Computed values

- IrMnNbNi (Pmmm, orthorhombic): r2SCAN meta-GGA size of the Mn NMR quadrupolar coupling C_Q 16.1 MHz, highest-frequency Mn NQR line 4.83 MHz, principal component of the electric field gradient at the nickel site -0.45 ×10²¹ V/m², size of the Ni NMR quadrupolar coupling C_Q 1.75 MHz, highest-frequency Ni NQR line 0.879 MHz